Computed values

| compound | space group | case | method | result |
|---|---|---|---|---|
| rhombohedral Nb₂Mo₂C₃ | R3m | SL with (m, n) = (4, 4) | r2SCAN+SOC | density of states within about 0.4 eV of the Fermi level 0.395 states/eV per atom |
| I41/amd YSi2(001) on P42/nmc ZrO2(001) | - | - | r2SCAN+rVV10 | shortest distance across 1.77 Å; interface dipole 0.31 eV |
| Cs2Tb6N2Te7 | C2/m | - | r2SCAN+rVV10 | mean electron effective mass 0.45 m_e |
| monoclinic NiS₆F₂ | C2/m | - | r2SCAN and r2SCAN+rVV10 | static dielectric constant 6.3 |
| TaNb4 | P-1 | - | MACE-MPA-0 (machine-learned potential) | volume 18.3 Å³/atom |
| monoclinic Tl₃Mg₂UTe₆ | C2/m | - | r2SCAN+rVV10 | elastic constant (C11) 55.7 GPa; elastic constant (C12) 22.4 GPa; elastic constant (C13) 26.7 GPa; elastic constant (C22) 55.0 GPa; elastic constant (C23) 26.8 GPa; elastic constant (C33) 58.2 GPa |
| cubic Ba₂AlNbO₆ | Fm3̄m | (110) face | r2SCAN | surface ionization energy 6.06 eV |
| Cd2GeSiP4 | I-4 | Li on Cd's site, site 2c at 0 0.5 0.25 | HSE06 | transition level above valence band (0/-1) 0.03 eV; transition level below conduction band (0/-1) 2.05 eV |